Computed values

With r2SCAN, we obtain for double perovskite strontium aluminum niobate (at 300 K) a lattice thermal conductivity of 9.0 W/(m K), an isotopically pure lattice thermal conductivity of 9.0 W/(m K), a lattice thermal conductivity in 100 nm grains of 7.5 W/(m K), a lattice thermal diffusivity of 3.3 mm²/s, an isochoric heat capacity of 2.71 MJ/(m³ K) and a heat capacity weighted anharmonic linewidth percent of frequency of 2.1.